r²SCAN run on Li2PdH3 (Cmmm, No. 65) finished: net moment per formula unit = 0.00 μB
PW91 run on TiBiSc2O6 (R32, No. 155) (remark: another spin order may be lower) finished: magnetic moment = 0.74 μB per formula unit
r²SCAN run on Fe2Pt (I41/amd) finished: magnetic moment per formula unit = 6.37 μB
r2SCAN+U run on FeP2O7 (Cc, No. 9) finished: net moment per formula unit = 0.00 μB